{"compound": "Mg3Pd4Au", "space_group": "Pmmm, no. 47", "method": "r2SCAN", "states at the Fermi level per eV per atom of its element (Pd 4d)": 0.10, "states at the Fermi level per eV per atom of its element (Au 5d)": 0.058}
{"compound": "Zr2Ni9Zn", "space_group": "P4/mmm, no. 123", "method": "r2SCAN", "states at the Fermi level per eV per atom of its element (Zr 4d)": 0.22, "states at the Fermi level per eV per atom of its element (Ni 3d)": 0.40, "states at the Fermi level per eV per atom of its element (Zn 3d)": 0.014}
{"compound": "Sc2BiSe", "space_group": "R-3m, no. 166", "method": "r2SCAN", "states at the Fermi level per eV per atom of its element (Sc 3d)": 0.87, "states at the Fermi level per eV per atom of its element (Bi 6s)": 0.006, "states at the Fermi level per eV per atom of its element (Bi 6p)": 0.12, "states at the Fermi level per eV per atom of its element (Se 4p)": 0.050}
{"compound": "ScTaAl2", "space_group": "Pmmm, no. 47", "method": "r2SCAN", "states at the Fermi level per eV per atom of its element (Sc 3d)": 0.63, "states at the Fermi level per eV per atom of its element (Ta 5d)": 0.84, "states at the Fermi level per eV per atom of its element (Al 3p)": 0.20}
{"compound": "Ag2BiGeTe4", "space_group": "I-42m, no. 121", "method": "r²SCAN+rVV10", "states at the Fermi level per eV per atom of its element (Te 5p)": 0.19}
{"compound": "CuAg2ZnGa", "space_group": "Imm2", "method": "r2SCAN", "states at the Fermi level per eV per atom of its element (Cu 3d)": 0.091, "states at the Fermi level per eV per atom of its element (Ag 4d)": 0.048, "states at the Fermi level per eV per atom of its element (Zn 3d)": 0.006, "states at the Fermi level per eV per atom of its element (Ga 4s)": 0.069, "states at the Fermi level per eV per atom of its element (Ga 4p)": 0.42}
{"compound": "RuPt2", "space_group": "Cmcm", "method": "r2SCAN", "states at the Fermi level per eV per atom of its element (Ru 4d)": 1.36, "states at the Fermi level per eV per atom of its element (Pt 5d)": 0.94}
{"compound": "BaSrGaAl", "space_group": "Amm2, no. 38", "method": "r2SCAN", "states at the Fermi level per eV per atom of its element (Ba 5d)": 0.85, "states at the Fermi level per eV per atom of its element (Sr 4d)": 0.67, "states at the Fermi level per eV per atom of its element (Ga 4s)": 0.021, "states at the Fermi level per eV per atom of its element (Ga 4p)": 1.04, "states at the Fermi level per eV per atom of its element (Al 3p)": 0.93}
{"compound": "LaCuGa", "space_group": "Pnma, no. 62", "method": "r2SCAN", "states at the Fermi level per eV per atom of its element (La 5d)": 0.69, "states at the Fermi level per eV per atom of its element (La 4f)": 0.10, "states at the Fermi level per eV per atom of its element (Cu 3d)": 0.12, "states at the Fermi level per eV per atom of its element (Ga 4s)": 0.025, "states at the Fermi level per eV per atom of its element (Ga 4p)": 0.69}
{"compound": "Ru2Pt", "space_group": "I4/mmm", "method": "r2SCAN", "states at the Fermi level per eV per atom of its element (Ru 4d)": 0.91, "states at the Fermi level per eV per atom of its element (Pt 5d)": 0.44}
{"compound": "Ti2Pt8Ge", "space_group": "Immm, no. 71", "method": "r2SCAN", "states at the Fermi level per eV per atom of its element (Ti 3d)": 0.25, "states at the Fermi level per eV per atom of its element (Pt 5d)": 0.17, "states at the Fermi level per eV per atom of its element (Ge 4s)": 0.026, "states at the Fermi level per eV per atom of its element (Ge 4p)": 0.095}
{"compound": "ScCrC2", "space_group": "P63/mmc, no. 194", "method": "r2SCAN", "states at the Fermi level per eV per atom of its element (Sc 3d)": 0.37, "states at the Fermi level per eV per atom of its element (Cr 3d)": 0.86, "states at the Fermi level per eV per atom of its element (C 2p)": 0.093}
{"compound": "IrAsTe4", "space_group": "P2/m, no. 10", "method": "r²SCAN+rVV10", "states at the Fermi level per eV per atom of its element (Ir 5d)": 0.44, "states at the Fermi level per eV per atom of its element (As 4s)": 0.15, "states at the Fermi level per eV per atom of its element (As 4p)": 0.14, "states at the Fermi level per eV per atom of its element (Te 5s)": 0.020, "states at the Fermi level per eV per atom of its element (Te 5p)": 0.44}
{"compound": "CaCo9Si4", "space_group": "I4/mcm, no. 140", "method": "r2SCAN", "states at the Fermi level per eV per atom of its element (Ca 3d)": 0.16, "states at the Fermi level per eV per atom of its element (Co 3d)": 0.41, "states at the Fermi level per eV per atom of its element (Si 3p)": 0.20}
{"compound": "RhPtZn", "space_group": "Pm, no. 6", "method": "r2SCAN", "states at the Fermi level per eV per atom of its element (Rh 4d)": 1.04, "states at the Fermi level per eV per atom of its element (Pt 5d)": 0.49, "states at the Fermi level per eV per atom of its element (Zn 3d)": 0.014}
{"compound": "SrCa2Pt7B2", "space_group": "R-3m, no. 166", "method": "r2SCAN", "states at the Fermi level per eV per atom of its element (Sr 4d)": 0.099, "states at the Fermi level per eV per atom of its element (Ca 3d)": 0.15, "states at the Fermi level per eV per atom of its element (Pt 5d)": 0.13, "states at the Fermi level per eV per atom of its element (B 2p)": 0.19}